DFT results

Q: What does r²SCAN with HSE06 band edges give for Sr vacancy in orthorhombic SrSnO3 (space group Pnma)?
A: The transition level above valence band (+2/+1) is 0.61 eV, the transition level below conduction band (+2/+1) is 2.93 eV, the transition level above valence band (-1/-2) is 1.32 eV and the transition level below conduction band (-1/-2) is 2.21 eV.

Task: estimate the DD-RSH-CAM result for C incorporated on the N sublattice in Al2ZnGeN4 (space group I-42m, tetragonal).
Answer: transition level above valence band (+3/+2) 0.29 eV, transition level below conduction band (+3/+2) 4.59 eV, transition level above valence band (+2/0) 0.94 eV, transition level below conduction band (+2/0) 3.94 eV, transition level above valence band (0/-1) 2.31 eV and transition level below conduction band (0/-1) 2.57 eV